When Ba2ZnRhO6 (Fm-3m) (at 600 K) is calculated with r2SCAN, the cubic anharmonic force as a percentage of the harmonic force at classical thermal displacements is 28, the 100 × τ_4ph⁻¹/τ_total⁻¹ for heat-carrying modes is 20 and the coherence contribution to lattice thermal conductivity in percent is 23.